According to r²SCAN, HfAl2 (Fd-3m) has a density of 7.52 g/cm³, a cohesive energy of 5.02 eV/atom and a states at Fermi level of 0.23 per eV per atom. As measured, HfAl2 (P63/mmc) has a density of 7.532 g/cm³ (X-ray).

According to r²SCAN, orthorhombic caesium metaperiodate (CsIO₄) (Pnma) has a density of 4.22 g/cm³, an energy above competing phases of 108 meV/atom and a cohesive energy of 2.96 eV/atom. In experiments on CsIO4 (Pnma), the density is 4.26 g/cm³.

According to r2SCAN+rVV10, Cs2GdAlTe4 (I-42m) has a density of 5.10 g/cm³, an energy above competing phases of 109 meV/atom and a cohesive energy of 3.67 eV/atom.

At the rev-vdW-DF2 level, tetragonal bismuth(III) oxyiodide shows a density of 7.85 g/cm³ and an energy above competing phases of -54 meV/atom. When BiOI (P4/nmm) is measured, the density is 7.922 g/cm³.

According to r2SCAN+rVV10, hexagonal Ac₂ClNi₂ (P6̄m2) has a density of 7.95 g/cm³, an energy above competing phases of 7 meV/atom, a cohesive energy of 4.72 eV/atom and a states at Fermi level of 0.75 per eV per atom.

At the PBE level, orthorhombic ordered Cs₀.₅Na₀.₅I (Pna2₁) shows a density of 3.31 g/cm³, an energy above competing phases of 36 meV/atom and a cohesive energy of 2.50 eV/atom.

At the r2SCAN+rVV10 level, LiGaH4 (P2/c) shows a density of 2.08 g/cm³, an energy above competing phases of 44 meV/atom and a cohesive energy of 2.45 eV/atom.

At the r²SCAN level, trigonal F₆PaRb₂ (P3̄1m) shows a density of 4.28 g/cm³, an energy above competing phases of 50 meV/atom and a cohesive energy of 5.11 eV/atom.